crystal; symmetry; system; functional; remark; result
ZrSe₂; P3̄m1, #164; temperature: 300; r²SCAN+rVV10; -; "r2SCAN Boltzmann-transport lattice thermal conductivity κ_l along the best-conducting direction at 300 K 11.04 W m-1 K-1; direction-averaged phonon thermal conductivity of the isotopically pure crystal at 300 K from the Boltzmann transport equation with r2SCAN 8.24 W m-1 K-1; relative weight of four-phonon processes in the scattering of heat-conducting phonons at 300 K (r2SCAN Boltzmann transport) 6.5 %; phonon MFP at 50% of cumulative κ_L at 300 K from the Boltzmann transport equation with r2SCAN 53.4 nm; r2SCAN phonon thermal conductivity in the a direction at 300 K from Boltzmann transport theory 11.04 W m-1 K-1; b-axis κ_l at T = 300 K obtained by solving the BTE with the r²SCAN functional 11.04 W m-1 K-1"
ordered Mg₀.₂₅Cd₀.₇₅Te; P4̄3m, #215; -; r²SCAN+rVV10; -; gravimetric heat capacity (T = 300 K) 0.222 kJ/(kg K)
Mn₂TiS₆; P3̄m1, #164; -; HSE06; -; "high-frequency dielectric constant 14.2; RI 3.77; optical birefringence 1.573; reflectivity below the band gap 0.337; clamped-ion polarisability 32.6 Å³ per formula unit"
RbTlNb₂Mo₂O₁₂; R3m, #160; (112̄6) face; r²SCAN; -; surface energy γ 0.3 J/m²
AgAsSe; P21; (001) surface, ending in Ag over Se; r²SCAN; -; perpendicular relaxation of the outermost silver atoms away from the slab's central plane -0.61 Å
scheelite-type ScVO₄; I4₁/a, #88; (112) face, O-terminated, with 2 O beneath; r²SCAN; -; perpendicular relaxation of the outermost oxygen atoms away from the slab's central plane -0.07 Å
TaS₃; P2₁/m, #11; -; r²SCAN+rVV10; -; "E_exfol 23.6 meV/Å^2; energy of exfoliation 49 meV atom⁻¹; N(E_F) of the monolayer 0.10 per eV per atom; single-layer work function Φ 4.89 eV; monolayer thickness between outermost atomic centers 7.39 Å"
tetragonal SrTiO₃; -; strontium vacancy hopping, q=-2; r²SCAN; "In 80 sites r2SCAN's value is 4.28 eV, so it may not be converged with the cell's size; not checked against measurements"; migration energy for a next-nearest-neighbour jump of 3.91 Å 4.08 eV
Zr₅Ga₆; Cmmm, #65; -; r²SCAN; -; "intraband plasma frequency 3.35 eV; Fermi velocity v_F (rms) 3.94 ×10⁵ m/s; ρ·λ 18.6 ×10⁻¹⁶ Ω m²; minimum plasma frequency 2.56 eV; Drude plasma energy (maximum over directions) 4.36 eV; resistivity × MFP along the best axis 10.9 ×10⁻¹⁶ Ω m²"
BiCu3Se4; I-42m; -; r²SCAN+rVV10; -; "modulus of rigidity (G) 16 GPa; Young's modulus 45 GPa"
Y₃Pd₂Al₉; Immm, #71; -; r²SCAN; -; "real part of the relative permittivity at 633 nm 1.4; ε″(633 nm) 27"
Ta₄Cr₃Mn; P4/mmm, #123; -; r²SCAN; -; bulk modulus 218 GPa